r2SCAN meta-GGA predicts that Ti2NbGe in P4/mmm has a states at the Fermi level per eV per atom of its element (Ti 3d) of 0.95, a states at the Fermi level per eV per atom of its element (Nb 4d) of 0.68, a states at the Fermi level per eV per atom of its element (Ge 4s) of 0.012 and a states at the Fermi level per eV per atom of its element (Ge 4p) of 0.25.

r2SCAN meta-GGA gives TaPtCu in Imm2 a states at the Fermi level per eV per atom of its element (Ta 5d) of 0.71, a states at the Fermi level per eV per atom of its element (Pt 5d) of 0.22 and a states at the Fermi level per eV per atom of its element (Cu 3d) of 0.080.

r2SCAN meta-GGA predicts that LaAgAl₅ in #123 has a states at the Fermi level per eV per atom of its element (La 5d) of 0.40, a states at the Fermi level per eV per atom of its element (La 4f) of 0.14, a states at the Fermi level per eV per atom of its element (Ag 4d) of 0.081 and a states at the Fermi level per eV per atom of its element (Al 3p) of 0.25.

r2SCAN meta-GGA gives Pd₈Si₂S in #12 a states at the Fermi level per eV per atom of its element (Pd 4d) of 0.26, a states at the Fermi level per eV per atom of its element (Si 3p) of 0.31 and a states at the Fermi level per eV per atom of its element (S 3p) of 0.52.

r2SCAN meta-GGA gives Mn₂Pd₈As in #123 a states at the Fermi level per eV per atom of its element (Mn 3d) of 0.15, a states at the Fermi level per eV per atom of its element (Pd 4d) of 0.25, a states at the Fermi level per eV per atom of its element (As 4s) of 0.047 and a states at the Fermi level per eV per atom of its element (As 4p) of 0.24.

r2SCAN meta-GGA gives Ca2TiIrO6 in P21/c a states at the Fermi level per eV per atom of its element (Ca 3d) of 0.040, a states at the Fermi level per eV per atom of its element (Ti 3d) of 0.074, a states at the Fermi level per eV per atom of its element (Ir 5d) of 2.15 and a states at the Fermi level per eV per atom of its element (O 2p) of 0.25.

r2SCAN meta-GGA gives TiNbVW in F-43m a states at the Fermi level per eV per atom of its element (Ti 3d) of 0.88, a states at the Fermi level per eV per atom of its element (Nb 4d) of 0.63, a states at the Fermi level per eV per atom of its element (V 3d) of 1.02 and a states at the Fermi level per eV per atom of its element (W 5d) of 0.39.

r2SCAN meta-GGA predicts that BaCuMg₂S₄ in #63 has a states at the Fermi level per eV per atom of its element (Ba 5d) of 0.11, a states at the Fermi level per eV per atom of its element (Cu 3d) of 1.15 and a states at the Fermi level per eV per atom of its element (S 3p) of 0.68.

r2SCAN meta-GGA gives ScTiFeCo in #216 a states at the Fermi level per eV per atom of its element (Sc 3d) of 0.14, a states at the Fermi level per eV per atom of its element (Ti 3d) of 0.24, a states at the Fermi level per eV per atom of its element (Fe 3d) of 0.28 and a states at the Fermi level per eV per atom of its element (Co 3d) of 0.11.

r2SCAN meta-GGA predicts that Zr₃RhZn₂ in #123 has a states at the Fermi level per eV per atom of its element (Zr 4d) of 0.62, a states at the Fermi level per eV per atom of its element (Rh 4d) of 0.42 and a states at the Fermi level per eV per atom of its element (Zn 3d) of 0.008.

r2SCAN meta-GGA predicts that SrRuPF in #129 has a states at the Fermi level per eV per atom of its element (Sr 4d) of 0.11, a states at the Fermi level per eV per atom of its element (Ru 4d) of 0.54, a states at the Fermi level per eV per atom of its element (P 3p) of 0.20 and a states at the Fermi level per eV per atom of its element (F 2p) of 0.007.

r2SCAN meta-GGA predicts that PaPtBe in #194 has a states at the Fermi level per eV per atom of its element (Pa 6d) of 0.44, a states at the Fermi level per eV per atom of its element (Pa 5f) of 1.21 and a states at the Fermi level per eV per atom of its element (Pt 5d) of 0.11.

r2SCAN meta-GGA predicts that Ta₃MoFe₂ in #123 has a states at the Fermi level per eV per atom of its element (Ta 5d) of 0.55, a states at the Fermi level per eV per atom of its element (Mo 4d) of 0.50 and a states at the Fermi level per eV per atom of its element (Fe 3d) of 0.59.

r2SCAN meta-GGA gives TiCu₅Ga₂ in #123 a states at the Fermi level per eV per atom of its element (Ti 3d) of 1.62, a states at the Fermi level per eV per atom of its element (Cu 3d) of 0.11, a states at the Fermi level per eV per atom of its element (Ga 4s) of 0.027 and a states at the Fermi level per eV per atom of its element (Ga 4p) of 0.23.

r2SCAN meta-GGA predicts that Au₆Sn₂Sb in #12 has a states at the Fermi level per eV per atom of its element (Au 5d) of 0.081, a states at the Fermi level per eV per atom of its element (Sn 5s) of 0.088, a states at the Fermi level per eV per atom of its element (Sn 5p) of 0.37, a states at the Fermi level per eV per atom of its element (Sb 5s) of 0.046 and a states at the Fermi level per eV per atom of its element (Sb 5p) of 0.51.

r2SCAN meta-GGA gives Tl₂Ta₂O₇ in #227 a states at the Fermi level per eV per atom of its element (Tl 6s) of 0.10, a states at the Fermi level per eV per atom of its element (Tl 6p) of 0.001, a states at the Fermi level per eV per atom of its element (Ta 5d) of 0.010 and a states at the Fermi level per eV per atom of its element (O 2p) of 0.025.

r2SCAN meta-GGA gives Y2MgAl in Fm-3m a states at the Fermi level per eV per atom of its element (Y 4d) of 0.91 and a states at the Fermi level per eV per atom of its element (Al 3p) of 0.059.

r2SCAN meta-GGA predicts that Sr₂Au₄ZnIn₃ in #115 has a states at the Fermi level per eV per atom of its element (Sr 4d) of 0.61, a states at the Fermi level per eV per atom of its element (Au 5d) of 0.086, a states at the Fermi level per eV per atom of its element (Zn 3d) of 0.006, a states at the Fermi level per eV per atom of its element (In 5s) of 0.062 and a states at the Fermi level per eV per atom of its element (In 5p) of 0.71.

r²SCAN+U gives Ca₃LaMn₄O₁₂ in #6 a states at the Fermi level per eV per atom of its element (Ca 3d) of 0.005, a states at the Fermi level per eV per atom of its element (La 5d) of 0.006, a states at the Fermi level per eV per atom of its element (La 4f) of 0.002, a states at the Fermi level per eV per atom of its element (Mn 3d) of 0.31 and a states at the Fermi level per eV per atom of its element (O 2p) of 0.066.

r2SCAN meta-GGA gives La₄Zn₃ in #166 a states at the Fermi level per eV per atom of its element (La 5d) of 1.60, a states at the Fermi level per eV per atom of its element (La 4f) of 0.13 and a states at the Fermi level per eV per atom of its element (Zn 3d) of 0.023.

r2SCAN meta-GGA gives Ni5GeB in P4/mmm a states at the Fermi level per eV per atom of its element (Ni 3d) of 0.85, a states at the Fermi level per eV per atom of its element (Ge 4s) of 0.10, a states at the Fermi level per eV per atom of its element (Ge 4p) of 0.15 and a states at the Fermi level per eV per atom of its element (B 2p) of 0.26.

r2SCAN meta-GGA gives BaPdAl₄ in #63 a states at the Fermi level per eV per atom of its element (Ba 5d) of 0.40, a states at the Fermi level per eV per atom of its element (Pd 4d) of 0.12 and a states at the Fermi level per eV per atom of its element (Al 3p) of 0.27.

r2SCAN meta-GGA predicts that NbAuZn in #107 has a states at the Fermi level per eV per atom of its element (Nb 4d) of 0.61, a states at the Fermi level per eV per atom of its element (Au 5d) of 0.088 and a states at the Fermi level per eV per atom of its element (Zn 3d) of 0.012.

r2SCAN meta-GGA predicts that HfTaC2 in P4/mmm has a states at the Fermi level per eV per atom of its element (Hf 5d) of 0.26, a states at the Fermi level per eV per atom of its element (Ta 5d) of 0.43 and a states at the Fermi level per eV per atom of its element (C 2p) of 0.14.